crystal  space group  system  theory  remark  result
anti-Ruddlesden-Popper Sr₄Sb₂O  I4/mmm, No. 139  -  r2SCAN+rVV10  -  electron mass (in the ab plane) 0.19 m_e; electron mass (along c) 0.89 m_e
SrFe₂O₆  P6₃/mcm, No. 193  -  DFT-r2SCAN  not the ground state  electron effective mass 2.36 m_e
TiNbAs  Pnma, No. 62  -  DFT-r2SCAN  -  shear modulus 90 GPa; Young's modulus 228 GPa
La4AsP3  Cmmm  -  r2SCAN+rVV10  -  nearest neighbours (La–P) 3.02 Å; nearest neighbours (La–As) 3.06 Å
amorphous HfAl2O5  -  Mg on Al's site, mean over sites  DFT-HSE06  this method missed its lab check; a learned potential made the glass  vertical level above valence band (charge 0 to -1) 2.68 eV; vertical level below conduction band (charge 0 to -1) 3.11 eV
Rb₂UPuSe₆  Fm3̄m, No. 225  -  r2SCAN+rVV10  -  wavelength (dip in reflectance) 630 nm; reflectance (dip in reflectance) 20 %
CuAl3As2Se2  P-4m2  -  MACE-MPA-0 (machine-learned potential)  without LO-TO splitting  highest zone-center phonon 369 cm-1
NaH3Se2O6  P21/c  -  DFT-r2SCAN  -  nearest neighbours (H–O) 1.01 Å; nearest neighbours (Se–O) 1.66 Å; nearest neighbours (Na–O) 2.33 Å
Tl2PbRh2O6  C2/m  -  DFT-r2SCAN  -  electrons per atom (filled shells, Pb 6p) 0.9; band centre from the valence band top (filled shells, Pb 6p) -4.97 eV; electrons per atom (filled shells, Rh 4d) 7.3; band centre from the valence band top (filled shells, Rh 4d) -2.25 eV; electrons per atom (filled shells, O 2p) 4.8; band centre from the valence band top (filled shells, O 2p) -3.83 eV
Ba₁₅PbZr₄Ti₁₂O₄₈  Cm, No. 8  non-spin-polarized  DFT-HSE06  -  calculated band gap 4.14 eV
vertical SnS₂/Bi₂Se₃ heterostructure of monolayers  -  -  r2SCAN+rVV10  -  binding energy 12.78 meV/Å²; spacing 3.421 Å
RbBO₂  R3̄c, No. 167  -  DFT-r2SCAN  -  energy above hull 0.0 meV/atom; cohesive energy 5.60 eV/atom; density 3.30 g/cm³
AlN  -  point defect Ruᵢ  DFT-HSE06  -  zero phonon line (hole capture at charge +1) 3.44 eV; mean phonon energy (hole capture at charge +1) 77 meV; emission width at 300 K (hole capture at charge +1) 0.72 eV
V₂WMoC₃  Cm, No. 8  -  DFT-r2SCAN  -  mean Bader basin volume (V) 8.3 Å³; mean Bader basin volume (W) 14.1 Å³; mean Bader basin volume (Mo) 13.4 Å³; mean Bader basin volume (C) 9.9 Å³
SrLaO2I  Cmcm  -  r2SCAN+rVV10  -  calculated least direct gap 3.87 eV; calculated band gap with spin-orbit coupling 3.73 eV
monolayer PtS2 on Nb2CS2  -  -  r2SCAN+rVV10 with HSE06 band edges  this method failed a lab check: a barrier's change between two contacts, against spectra  electron barrier 1.48 eV; hole barrier 1.17 eV
Sn5Si2C  P3m1  -  mBEEF  -  volume 26.2 Å³/atom
Sc₄Rh₂CuGa  R3̄m, No. 166  -  DFT-r2SCAN  -  permittivity at 633 nm (ε1) -1.2; permittivity at 633 nm (ε2) 6.8
GeSiC₂  P4̄m2, No. 115  at 10 gigapascals  PBEsol on HSE06 bands + spin-orbit coupling  doubtful  electron mobility at 300 K (mean over directions) 1687 cm²/(V s); electron mobility at 300 K (in the basal plane) 1285 cm²/(V s); hole mobility at 300 K (mean over directions) 437.3 cm²/(V s); hole mobility at 300 K (in the basal plane) 439.8 cm²/(V s); hole mobility at 300 K (along c) 432.2 cm²/(V s)
Mg₂AgF₅  Cmcm, No. 63  -  DFT-PBEsol  -  volume 12.5 Å³/atom
K₃La₂SmTe₆  C2/m, No. 12  -  r2SCAN+rVV10  -  electron effective mass 0.55 m_e
Tl₃TaSe₄  I4̄3m, No. 217  -  r2SCAN+rVV10  -  mean on site force constant (Tl) 24 N/m; mean on site force constant (Ta) 373 N/m; mean on site force constant (Se) 105 N/m
Ag₂Tl  Cm, No. 8  -  BEEF-vdW  -  density of states within about 0.2 eV of the Fermi level 0.419 states/eV per atom
Ga₃Al₂As₄Sb  R3m, No. 160  -  r2SCAN+SOC  -  volume 24.0 Å³/atom